Computed values

Crystal & Space group & Method & Cell volume (Z = 2) [Å³] \\
\hline
CoLa$_{2}$Ni$_{9}$ & Immm, #71 & r2SCAN & 337.4 \\